Computed values

At the r2SCAN+rVV10 level, the rubidium iron bromide RbFe2Br7 [C2, monoclinic] shows a unit cell volume of 641.0 Å³ and a number of formula units Z of 2.

At the optB88-vdW level, ordered CdS0.75Se0.25 [I4/mmm, tetragonal] shows a unit cell volume of 347.9 Å³ and a number of atoms in the cell of 16.

At the r2SCAN+D4 level, SrCaNCl [R-3m, rhombohedral] shows a unit cell volume (hexagonal axes) of 497.4 Å³, a number of formula units Z of 6 and a volume per atom of 20.72 Å³.

According to optB86b-vdW, GaAl15Sb16O48 [R3, rhombohedral] has a unit cell volume (hexagonal axes) of 3406 Å³ and a number of formula units Z of 3.

According to LDA, Sn2Ge5S7 [R-3m, rhombohedral] has a unit cell volume (hexagonal axes, 42 atoms) of 849.8 Å³.

According to r²SCAN, Ti3N5 [P4/nmm] has a unit cell volume (16 atoms) of 174.4 Å³ and a volume per atom of 10.90 Å³.

According to GGA-PBEsol, AuPb4 [Ccce] has a unit cell volume (20 atoms) of 564.6 Å³.

At the GGA-PBE level, the Ti-Cu compound TiCu [Pmma, orthorhombic] shows a unit cell volume of 57.51 Å³ and a number of formula units Z of 2.

According to MACE-MPA-0 (machine-learned potential), Ba2Bi2S7 [Imma] has a unit cell volume of 1276 Å³ and a number of formula units Z of 4.

According to r²SCAN, Ta2Cr3Si [P63/mmc] has a unit cell volume (12 atoms) of 162.8 Å³ and a volume per atom of 13.57 Å³.

At the r2SCAN+D3(BJ) level, Sr3Ga3Ge2SbO14 [P321] shows a unit cell volume (Z = 1) of 308.7 Å³ and a volume per atom of 13.42 Å³.

According to r²SCAN, GaAl2N2P [Cm, monoclinic] has a unit cell volume of 160.8 Å³, a number of atoms in the cell of 12 and a volume per atom of 13.40 Å³.

At the GGA-PBE level, half-Heusler LuNiSb [F-43m] shows a unit cell volume (Z = 4) of 246.4 Å³.

At the r2SCAN0 level, V [Im-3m] shows a unit cell volume of 27.48 Å³ and a number of atoms in the cell of 2.

At the r²SCAN level, the barium palladium hafnium oxide Ba2PdHfO6 [Fm-3m, cubic] shows a unit cell volume (Z = 4) of 544.8 Å³.

According to r²SCAN, the Sc-Sn compound Sc2Sn5 [Pmmn, orthorhombic] has a unit cell volume of 338.5 Å³ and a number of atoms in the cell of 14.